r2SCAN meta-GGA run on TaV4W (No. 216) finished: interband contribution to ε_2 at 3 eV = 21, interband contribution to ε_2 at 5 eV = 23
r2SCAN meta-GGA run on NbRu2Pd (P4/mmm) finished: interband contribution to ε_2 at 0.5 eV = 63, interband contribution to ε_2 at 0.75 eV = 40, interband contribution to ε_2 at 1 eV = 41, interband contribution to ε_2 at 1.25 eV = 35, interband contribution to ε_2 at 1.5 eV = 45, interband contribution to ε_2 at 2 eV = 47
r2SCAN meta-GGA run on AuCu3-type Tl3Y finished: interband contribution to ε_2 at 0.5 eV = 112, interband contribution to ε_2 at 0.75 eV = 46, interband contribution to ε_2 at 1 eV = 40, interband contribution to ε_2 at 1.25 eV = 34, interband contribution to ε_2 at 1.5 eV = 26, interband contribution to ε_2 at 2 eV = 17
r2SCAN meta-GGA run on Nb2PtTa3 (No. 123) finished: interband contribution to ε_2 at 0.5 eV = 106, interband contribution to ε_2 at 0.75 eV = 73, interband contribution to ε_2 at 1 eV = 58, interband contribution to ε_2 at 1.25 eV = 41, interband contribution to ε_2 at 1.5 eV = 28, interband contribution to ε_2 at 2 eV = 23
r2SCAN meta-GGA run on BPd2Pt6 (No. 225) finished: interband contribution to ε_2 at 0.5 eV = 181, interband contribution to ε_2 at 0.75 eV = 74, interband contribution to ε_2 at 1 eV = 43, interband contribution to ε_2 at 1.25 eV = 30, interband contribution to ε_2 at 1.5 eV = 23, interband contribution to ε_2 at 2 eV = 18
r2SCAN meta-GGA run on Ag2As2Na2Sr (No. 166) finished: interband contribution to ε_2 at 0.5 eV = 5.1, interband contribution to ε_2 at 0.75 eV = 4.1, interband contribution to ε_2 at 1 eV = 3.4, interband contribution to ε_2 at 1.25 eV = 3.7, interband contribution to ε_2 at 1.5 eV = 5.0, interband contribution to ε_2 at 2 eV = 6.2
r2SCAN meta-GGA run on Bi2F11Sr (No. 72) finished: interband contribution to ε_2 at 3 eV = 0.76, interband contribution to ε_2 at 5 eV = 0.32
r2SCAN meta-GGA run on As3Ni4Sn (No. 44) finished: interband contribution to ε_2 at 0.5 eV = 93, interband contribution to ε_2 at 0.75 eV = 46, interband contribution to ε_2 at 1 eV = 34, interband contribution to ε_2 at 1.25 eV = 28, interband contribution to ε_2 at 1.5 eV = 25, interband contribution to ε_2 at 2 eV = 15
r2SCAN meta-GGA run on BaIn2PtZn (No. 129) finished: interband contribution to ε_2 at 3 eV = 8.1, interband contribution to ε_2 at 5 eV = 4.7
r2SCAN meta-GGA run on full-Heusler Pd2ScSn finished: interband contribution to ε_2 at 0.5 eV = 37, interband contribution to ε_2 at 0.75 eV = 29, interband contribution to ε_2 at 1 eV = 19, interband contribution to ε_2 at 1.25 eV = 10, interband contribution to ε_2 at 1.5 eV = 27, interband contribution to ε_2 at 2 eV = 11
r2SCAN meta-GGA run on B4HfRu (No. 65) finished: interband contribution to ε_2 at 3 eV = 16, interband contribution to ε_2 at 5 eV = 10
r2SCAN meta-GGA run on CaY2Ag3 (P-3m1) finished: interband contribution to ε_2 at 3 eV = 4.9, interband contribution to ε_2 at 5 eV = 4.7
r2SCAN meta-GGA run on MgCu8Sn3 (P3m1) finished: interband contribution to ε_2 at 3 eV = 12, interband contribution to ε_2 at 5 eV = 6.7
r2SCAN meta-GGA run on Ga2RhTi3 (No. 123) finished: interband contribution to ε_2 at 3 eV = 18, interband contribution to ε_2 at 5 eV = 14
r2SCAN meta-GGA run on Y2Pd3GaGe4 (P-4m2) finished: interband contribution to ε_2 at 3 eV = 15, interband contribution to ε_2 at 5 eV = 8.2
r2SCAN meta-GGA run on AsBaPRh2 (No. 63) finished: interband contribution to ε_2 at 3 eV = 11, interband contribution to ε_2 at 5 eV = 6.8
r2SCAN+rVV10 run on LiSbSn2Te4 (No. 10) finished: interband contribution to ε_2 at 0.5 eV = 35, interband contribution to ε_2 at 0.75 eV = 44, interband contribution to ε_2 at 1 eV = 66, interband contribution to ε_2 at 1.25 eV = 58, interband contribution to ε_2 at 1.5 eV = 45, interband contribution to ε_2 at 2 eV = 26
r2SCAN meta-GGA run on BaCo2P2 (No. 139) finished: interband contribution to ε_2 at 3 eV = 6.1, interband contribution to ε_2 at 5 eV = 7.1
r2SCAN meta-GGA run on YScAu4Ga2 (R-3m) finished: interband contribution to ε_2 at 0.5 eV = 60, interband contribution to ε_2 at 0.75 eV = 61, interband contribution to ε_2 at 1 eV = 45, interband contribution to ε_2 at 1.25 eV = 33, interband contribution to ε_2 at 1.5 eV = 25, interband contribution to ε_2 at 2 eV = 12
r2SCAN meta-GGA run on HfSc2Se4 (No. 12) finished: interband contribution to ε_2 at 0.5 eV = 16, interband contribution to ε_2 at 0.75 eV = 23, interband contribution to ε_2 at 1 eV = 23, interband contribution to ε_2 at 1.25 eV = 15, interband contribution to ε_2 at 1.5 eV = 8.2, interband contribution to ε_2 at 2 eV = 3.6
r2SCAN meta-GGA run on TaIr3 (P63/mmc) finished: interband contribution to ε_2 at 3 eV = 31, interband contribution to ε_2 at 5 eV = 16
r2SCAN meta-GGA run on Cu2Hf3Ni (No. 65) finished: interband contribution to ε_2 at 3 eV = 9.7, interband contribution to ε_2 at 5 eV = 10
r2SCAN+U run on NaCuCoO4 (P2/m) finished: interband contribution to ε_2 at 3 eV = 3.1, interband contribution to ε_2 at 5 eV = 5.5
r2SCAN meta-GGA run on Ni6ZnZr2 (No. 164) finished: interband contribution to ε_2 at 3 eV = 15, interband contribution to ε_2 at 5 eV = 7.4